Computed values

At the r2SCAN level, trigonal Ca8SrP in P-3m1 shows a formation enthalpy of -0.3 eV/atom.
According to VASP (PBEsol with hybrid band edges), Zn-doped CuAlS2 (10^15 cm⁻³) grown at 350 °C with an anion share of 1 and a Cu share of 0.86 has a log₁₀ of the concentration of compensating charges in cm⁻³ of 15.41 and a supersaturation expressed as a chemical potential difference of -0.769 eV.
At the r2SCAN level, rhombohedral SnPt4Li7Sb3 in R3m shows a flat-surface absorptance averaged over the solar spectrum of 29 %, a −ε′/ε″ (633 nm) of 3.15, a power reflection coefficient at 633 nm of 83 %, a luminous transmittance in daylight (10 nm film) of 73 %, a reflectance difference between polarizations at 633 nm of 1 points and a middle principal plasma frequency normalised by the highest of 0.99.
According to HSE06, wolframite-type TaScO4 has a cell volume per atom of 12 Å³ per atom.
According to r2SCAN, hexagonal BeSmHS2 in P6_3mc has a cell volume per atom of 16 Å³ per atom.
At the r2SCAN level, trigonal IrRu2Li in P3m1 shows a crystal density of 12.09 g cm⁻³, an energy relative to competing phases of 166 meV per atom, an atomisation energy per atom of 5.31 eV/atom and an electronic DOS g(E_F) of 0.58 per eV per atom.
According to r²SCAN+U, tetragonal V4LiO8 in I-4m2 has a crystal density of 4.00 g cm⁻³ and an energy relative to competing phases of 91 meV per atom.
At the HSE06 level, SrLu2O2F4 in P-3m1 shows a calculated band gap of 6.5 eV.
According to GW (G0W0@PBE), CaF2 in Fm-3m has a calculated band gap of 10.6 eV. Experiment gives it a band gap of 12.0 eV (fluorite).
At the r²SCAN+rVV10 level, Na3Mg2PBr4 in R-3m shows a net spin moment of 0.0 μB/atom.
According to PBEsol, tetragonal RuNb4Sb4 in I4/m has a calculated band gap of 0.0 eV.
According to r²SCAN+rVV10, monoclinic TiP2O7 in P2_1 has a net spin moment of 0.0 μB/atom.